First-principles data

Compound	Space group	lab value	Theory	ΔHf [eV per atom]
Ca3Hg	Pnma	formation enthalpy = -118 kJ/mol (298 K, Knudsen effusion mass spectrometry)	r²SCAN	-0.35